Calculated properties

formula & symmetry & theory & remark & result \\
\hline
orthorhombic Rb-Cd compound RbCd$_2$ & Imma, orthorhombic & DFT-r2SCAN & - & total magnetic moment 0.00 μB/formula unit \\
monoclinic NaSbS2 & C2/c & DFT-PBE & - & net moment 0.00 μB/formula unit \\
orthorhombic AcTeSe & Immm, orthorhombic & r²SCAN+rVV10 & - & total spin moment 0.00 μB per formula unit \\
ZnReF6 & P4/m & DFT-r2SCAN & - & total magnetic moment 0.00 μB/formula unit \\
orthorhombic Nd$_2$TiN$_2$S$_2$ & Fmm2, orthorhombic & DFT-r2SCAN & 4f moments left out & magnetic moment 0.00 μB/formula unit \\
tetragonal Be$_3$O(CN$_2$)$_2$ & I-4m2, tetragonal & DFT-r2SCAN & - & net moment 0.00 μB/formula unit \\
rhombohedral copper zirconium selenide (Cu$_3$ZrSe$_3$) & R-3, rhombohedral & r²SCAN+rVV10 & the magnetic order is undecided & total magnetic moment 1.00 μB per formula unit \\
CuZn4O5 & R3m & DFT-PBE & another spin order may be lower & net magnetic moment per f.u. 0.51 μB \\
CdGaON & Pca21 & DFT-r2SCAN & - & magnetic moment 0.00 μB per formula unit \\
orthorhombic Ti-Cu-Ga compound Ti$_3$CuGa$_2$ & Cmmm, orthorhombic & DFT-r2SCAN & - & magnetic moment per formula unit 0.00 μB \\
monoclinic iron platinum phosphide (FePtP$_6$) & C2/m, monoclinic & DFT-r2SCAN & - & net magnetic moment 0.00 μB per formula unit \\
cubic vanadium molybdenum cobalt silicide (VMo$_3$Co$_4$Si$_4$) & P-43m, cubic & DFT-PBE & another spin order may be lower & total magnetic moment per formula unit 1.83 μB \\